Calculated properties

MS0 predicts that Co4Ni [C2/m] (remark: another spin order may be lower) has a net magnetic moment of 7.82 μB/formula unit.

r2SCAN+rVV10 gives TaNF2 [P21/c] a net magnetic moment of 0.00 μB/formula unit.

optB88-vdW gives CrFe₃Se₄ [P-43m, cubic] (remark: another spin order may be lower) a net magnetic moment of 7.66 μB/formula unit.

r2SCAN+U predicts that NiIn2GeO6 [Pna21] has a net magnetic moment of 0.00 μB/formula unit.